Computed values

At the DFT (r2SCAN) level, double perovskite NaGdMgWO6 shows a minimum tungsten–oxygen bond distance d_min of 1.82 Å, a minimum magnesium–oxygen bond distance d_min of 2.05 Å, a minimum gadolinium–oxygen bond distance d_min of 2.29 Å and a minimum sodium–oxygen bond distance d_min of 2.32 Å.
According to r2SCAN shifted to the HSE06 gap + SOC, PbS [Pnma] has an a-axis refractive index at 589 nm of 3.99, a n (E ∥ b, λ = 589 nm) of 4.76 and a real part of the refractive index for E ∥ c at 589 nm of 4.48. In the lab, PbS (Fm-3m) shows a refractive index of 3.91 (average index) and a refractive index of 4.19 (at 6000 nm).
At the DFT (r2SCAN) level, Ba2BiTaO6 [C2/m] shows a 5d-projected electron count per Ta site in the occupied bands of 2.4, a centre of gravity of the occupied Ta 5d states with respect to the top of the valence band of -4.35 eV, a 2p-projected electron count per O site in the occupied bands of 5.1 and a centre of gravity of the occupied O 2p states with respect to the top of the valence band of -2.93 eV.
According to r2SCAN+rVV10, C10H6N2O4S [P-1, #2] has a mean Bader atomic volume of carbon of 9.3 Å3, a mean Bader atomic volume of hydrogen of 5.0 Å3, a mean Bader atomic volume of oxygen of 17.2 Å3, a mean Bader atomic volume of nitrogen of 10.3 Å3 and a mean Bader atomic volume of sulfur of 23.3 Å3.
At the r2SCAN+rVV10 shifted to the HSE06 gap level, CdAl4Sb4S [R3m, #160] shows a long-wavelength limit of the optical refractive index n_∞ of 2.98, an electronic dielectric constant of 8.91, a n at 589 nm of 3.39, a long-wavelength refractive-index anisotropy of 0.020, a birefringence (λ = 589 nm) of 0.055 and a direct absorption edge (α = 1 μm⁻¹) of 1.77 eV.
At the hybrid DFT (HSE06) level, Pb4Zn2Se5Te [P-3m1, #164] shows a formation enthalpy of -0.51 eV atom⁻¹.
According to hybrid DFT (HSE06), EuCrAmZrO6 [F-43m, #216] has a calculated E_g (one spin channel) of 5.12 eV.
At the DFT (r2SCAN) level, a defect pair of Zr at the Hf position and interstitial H in monoclinic hafnium dioxide shows a pairing energy (Zr_Hf^{×} + H_i^{•} ⇌ (Zr_Hf-H_i)^{•}, energy cost of separating the pair) of 0.01 eV and a pairing energy (Zr_Hf^{×} + H_i′ ⇌ (Zr_Hf-H_i)′, energy cost of separating the pair) of 0.08 eV.
According to DFT (r2SCAN), AgPdPtF6 [P4_2nm, #102] has an energy above the convex hull of 111 meV atom⁻¹, a cohesive energy of the solid of 3.30 eV atom⁻¹, a density of 6.48 g/cm3 and a spin-orbit-corrected formation energy per atom of -1.319 eV atom⁻¹.
At the DFT (r2SCAN) level, ZrRh4Zn2Ga [P4/mmm] shows a bulk modulus B of 198 GPa.
According to DFT (r2SCAN), Li5PaO5 [C2/m, #12] has an electron effective mass of 3.30 mₑ.
According to r2SCAN+rVV10, BiGe2Te4 [Cmcm, #63] has a minimum germanium–tellurium bond distance d_min of 2.80 Å and a minimum bismuth–tellurium bond distance d_min of 2.99 Å.